C<sub>4</sub>H<sub>4</sub>O<sub>2</sub>N<sub>2</sub> (space group P2<sub>1</sub>/c, monoclinic)
functional: r2SCAN+rVV10
volume of the unit cell (24 atoms): 220.3 Å³